According to DFT-r2SCAN, BiCd2O2(AsO4) (space group Cmc21) has a unit cell volume (40 atoms) of 566.4 Å³.
At the WC level, HfMoN (space group P4/nmm) shows a volume of the conventional unit cell (Z = 2) of 77.70 Å³.